* film of Sr₃SnO(100) [Pm3̄m] on ZrO₂(001) [P4₂/nmc]: r2SCAN+rVV10 shortest distance across the interface 2.42 Å, potential step due to the interface dipole -1.05 eV
* MgY2Au [P4/mmm]: HISS minimum optical phonon frequency ω_min at the Γ point (imaginary modes negative) 74.43 cm-1
* Sc₃RhIn₂ [Cmmm]: DFT-r2SCAN Sc 3d partial density of states at the Fermi level per eV per Sc atom 0.67, Rh 4d partial density of states at the Fermi level per eV per Rh atom 0.50, In 5s partial density of states at the Fermi level per eV per In atom 0.029, In 5p partial density of states at the Fermi level per eV per In atom 0.31
* Cu₃NbSe₃S [R3m]: DFT-HSE06 calculated bandgap energy 2.2 eV
* LiBF4 [P3121]: DFT-r2SCAN mean vibrational wavenumber of the Li sublattice 410 cm-1, mean vibrational wavenumber of the B sublattice 912 cm-1, mean vibrational wavenumber of the F sublattice 348 cm-1
* NbFe2 [Fd-3m]: DFT-r2SCAN net magnetic moment μ 1.5 μ_B/atom
* ordered Ga₁.₁₂₅Al₀.₈₇₅O₃ [Pm]: DFT-r2SCAN net magnetic moment μ 0.0 μ_B/atom
* Sc4NTe3 [Cmmm]: DFT-r2SCAN first-neighbor distance r(Sc–N) 2.19 Å, first-neighbor distance r(Sc–Te) 2.85 Å
* alpha-cadmium(II) chromate: DFT-r2SCAN ρ_calc 4.41 g/cm^3, formation energy with respect to competing phases -109 meV atom⁻¹, E_coh 4.36 eV per atom; vs measured: density 4.5 g/cm³ (orthorhombic, 298 K)
* lanthanum hydride oxide [P4/nmm], at 600 K: DFT-r2SCAN κ_ph 5.4 W/mK, phonon thermal conductivity of the isotopically pure crystal 5.4 W/mK, lattice thermal conductivity including grain-boundary scattering (100 nm grains) 3.5 W/mK, thermal diffusivity α (lattice only) 2.3 mm²/s, constant-volume heat capacity 2.35 MJ/(m³ K), heat-capacity-weighted phonon–phonon linewidth in per cent of frequency 5.1
* Ti4TaNb3Ru8 [R-3m]: PBEsol+DMFT maximum long-time d-shell magnetic moment in the paramagnetic phase 0.132 μB, maximum instantaneous local moment of a d shell 1.724 μB
* Ti₂Ni₂Al (100) [P4/mbm], 13.4 Å film: DFT-r2SCAN electronic density of states near the Fermi level (within about 0.2 eV) 0.812 states/eV per atom